Computed values

Formula  Space group  Functional  m*_DOS,e [mₑ]  Density of states effective mass of holes mdh [mₑ]  Smallest splitting between the lowest and next conduction bands near the conduction band minimum [eV]  Electron effective mass in the lightest direction [mₑ]  Maximum directional electron effective mass [mₑ]  Splitting between the spin-up and spin-down conduction band minima [eV]
Sr2CaTi3O9 (strontium calcium titanium oxide)  P4/mmm  r2SCAN+rVV10  2.12  5.13  0.00  0.66  0.72  0.00
InZnCdOF5  Cmmm  r2SCAN+rVV10  0.38  4.31  2.05  0.36  0.42  0.00